Computed values

When tetragonal Ba$_2$Ga$_3$Al$_4$Si [P$\bar{4}$m2] is calculated with DFT (r2SCAN), the unscreened Drude plasma frequency ħω_p is 4.61 eV, the minimum unscreened plasma energy over polarizations is 1.67 eV, the energy of the lowest plasmon mode is 12.19 eV, the percentage of solar radiation absorbed by an opaque slab is 40 %, the luminous transmittance of a 10 nm thick film is 14 % and the hyperbolic bandwidth is 0.20 eV. When tetragonal Hf$_4$NiP [P4/mcc] is calculated with DFT (r2SCAN), the ε″ (interband, 3 eV) is 13 and the ε″ (interband, 5 eV) is 9.2. We ran HSE06 with spin–orbit coupling on holes in monoclinic CaSnS$_2$ [P2$_1$/m] and found that its S at carrier concentration 1e+18 cm⁻³ and T = 600 K is 434 uV/K, its S at carrier concentration 1e+19 cm⁻³ and T = 600 K is 237 uV/K and its S at carrier concentration 1e+20 cm⁻³ and T = 600 K is 70 uV/K. When rhombohedral Ti$_{11}$IrB$_{24}$ [R$\bar{3}$m] is calculated with DFT (r2SCAN), the compression modulus is 262 GPa. We ran HSE06 with spin–orbit coupling on holes in InAl3Te4 [P63mc] and found that its S at carrier concentration 1e+18 cm⁻³ and T = 600 K is 485 uV/K, its S at carrier concentration 1e+19 cm⁻³ and T = 600 K is 287 uV/K and its S at carrier concentration 1e+21 cm⁻³ and T = 600 K is 23 uV/K. We ran DFT (r2SCAN) on the (011) surface of Co4GaAl3 [Pmmm] (ending in CoGa over CoAl and, on the other side, ending in CoAl over CoAl and CoAl) and found that its average surface energy of the two slab faces is 2.65 J/m² and its tensile surface stress averaged over both faces and all in-plane directions is 2.6 N/m. We ran DFT (r2SCAN) on a Si-for-Al substitution (site 2 of 2) in trigonal Sc$_2$InAl$_3$N$_6$ [P$\bar{3}$m1] (substituted fraction x = 1/12) and found that its substitutional energy is 2.38 eV. We ran DFT (r2SCAN) on tetragonal Ag$_2$Cu$_2$TiS$_4$ [I$\bar{4}$2m] and found that its lowest optical-branch frequency at the BZ center (negative for an imaginary mode) is 47.01 cm⁻¹, its isotropic average of the lattice thermal conductivity tensor at room temperature is 0.744 W/(m K), its phonon thermal conductivity perpendicular to the c-axis at room temperature is 0.899 W/(m K), its κ$_L$ along the c axis at room temperature is 0.435 W/(m K) and its mean κ$_{lat}$ of the monoisotopic crystal at room temperature is 0.746 W/(m K).